Computed values

| compound | symmetry | theory | remark | result |
|---|---|---|---|---|
| SnNa₂GeO₅ | P4/nmm, tetragonal | r2SCAN | - | me* 0.34 m_0 |
| Ho4Te3S4 | C2/m | r2SCAN+rVV10 | 4f levels left out | E above hull 0.0 meV per atom; theoretical density 6.58 g/cc; formation energy E_f calculated with spin–orbit coupling (SOC) -1.981 eV atom⁻¹ |
| PdBaP | P2₁3, cubic | r2SCAN | - | mean Bader atomic volume of barium 26.4 Å3; mean Bader atomic volume of palladium 22.8 Å3; mean Bader atomic volume of phosphorus 22.7 Å3 |
| calcium bismuth tantalate (CaBi₂Ta₂O₉) | Cmc2₁, orthorhombic | r2SCAN | - | number of 2p electrons per oxygen atom in filled states 5.0; centroid of the occupied O 2p PDOS (E_VBM = 0) -2.31 eV |